{"formula": "1T-hafnium diselenide", "xc": "r²SCAN+D3(BJ)", "unit cell volume (Z = 1) [Å³]": 75.69, "volume per atom [Å³]": 25.23}
{"formula": "Sc2GeC", "sg": "R3m", "xc": "r²SCAN+SOC", "unit cell volume (hexagonal axes) [Å³]": 199.7, "number of atoms in the cell": 12, "volume per atom [Å³]": 16.64}
{"formula": "ordered Ba0.5Sr0.5TiO3", "sg": "P4/mmm", "xc": "PBE", "unit cell volume (10 atoms) [Å³]": 126.8}
{"formula": "CdHg2Zn2O5", "sg": "R3m", "xc": "r2SCAN", "unit cell volume (hexagonal axes) [Å³]": 439.9, "number of formula units Z": 3}
{"formula": "Ca2Pd3Au", "sg": "R-3m", "xc": "PBEsol", "conventional cell volume (hexagonal axes) [Å³]": 340.0, "number of formula units Z": 3}
{"formula": "Be2CdZn2S5", "sg": "R3m", "xc": "HSE06", "cell volume (hexagonal axes) [Å³]": 558.6, "number of atoms in the cell": 30}
{"formula": "niobium nitride", "sg": "P-62m", "xc": "MACE-MPA-0 (machine-learned potential)", "cell volume V [Å³]": 69.39, "number of formula units Z": 3}
{"formula": "silicon carbide", "sg": "Imm2", "xc": "GFN1-xTB (tight binding)", "conventional cell volume (8 atoms) [Å³]": 97.06}
{"formula": "CuIn", "sg": "C2/m", "xc": "r2SCAN", "unit cell volume (Z = 4) [Å³]": 142.0}
{"formula": "TiVSi", "sg": "Pnma", "xc": "PBE", "cell volume V [Å³]": 173.8, "number of atoms in the cell": 12}
{"formula": "RuSi2", "sg": "Fm-3m", "xc": "PET-OMat-S (machine-learned potential)", "volume of the unit cell (Z = 4) [Å³]": 183.1, "volume per atom [Å³]": 15.26}
{"formula": "dinickel silicide", "sg": "Pnma", "xc": "SevenNet-l3i5 (machine-learned potential)", "cell volume V [Å³]": 131.7, "number of formula units Z": 4, "volume per atom [Å³]": 10.98}